Calculated properties

formula & space group & functional & result \\
\hline
PbLa$_{4}$SnS$_{8}$ & I$\bar{4}$ & r²SCAN & unit cell volume 680.1 Å³; number of formula units Z 2; volume per atom 24.29 Å³ \\
KTa$_{3}$S$_{6}$ & R32 & r2SCAN+rVV10 & cell volume (hexagonal axes) 704.1 Å³; number of formula units Z 3 \\
Ga$_{2}$AsSb & P3m1 & r²SCAN & unit cell volume 103.4 Å³; number of formula units Z 1; volume per atom 25.85 Å³ \\
WZ GaAs & - & LDA & volume of the unit cell 88.35 Å³; number of atoms in the cell 4 \\
In$_{5}$As$_{2}$Sb$_{3}$ & R3m & PBE & cell volume V (hexagonal axes) 1012 Å³; number of formula units Z 3 \\
Pr2Bi & I4/mmm & r2SCAN+rVV10 & unit cell volume 390.8 Å³; number of atoms in the cell 12 \\
RbNiF$_{4}$ & P4/mmm & r2SCAN+U & conventional cell volume 87.78 Å³; number of formula units Z 1 \\
In$_{2}$AlAs$_{2}$Sb & P3m1 & PBE & unit cell volume (6 atoms) 178.1 Å³; volume per atom 29.68 Å³ \\